With r2SCAN, we obtain for monoclinic CdNa6Si2 (space group C2/m) an electron mass (at 20° from the normal to the ab plane) of 0.25 m_e, an electron mass (along b) of 0.40 m_e and an electron mass (at 20° from a) of 0.51 m_e.